First-principles data

## Zr3Rh2PtZn3 (space group P-62m)
r²SCAN results
Zn 3d electron count per atom (filled states): 9.9
occupied Zn 3d band centre relative to E_F: -7.28 eV

## trigonal Ni2PtSb6 (space group #162)
r²SCAN results
Sb 5p electron count per atom (filled states): 3.3
occupied Sb 5p band centre relative to E_F: -3.46 eV

## monoclinic RbTlZrTe3 (space group #11)
r²SCAN+rVV10 results
Rb 4p electron count per atom (filled states): 6.0
VBM-referenced center of mass of the occupied Rb 4p partial DOS: -11.73 eV
Tl 6s electron count per atom (filled states): 1.9
VBM-referenced center of mass of the occupied Tl 6s partial DOS: -5.06 eV
Tl 6p electron count per atom (filled states): 1.1
Zr 4d electron count per atom (filled states): 2.7

## Ca2Sc2Bi2P (space group I4/mmm)
r²SCAN+rVV10 results
P 3p electron count per atom (filled states): 4.3
occupied P 3p band centre relative to E_F: -3.99 eV